formula  functional  work of separation [J/m²]  shortest distance across [Å]  interface dipole [eV]
BN(0001) [P63/mmc]/BaMg2Sb2(0001) [P-3m1] stack  r²SCAN+rVV10  0.39  2.62  -1.19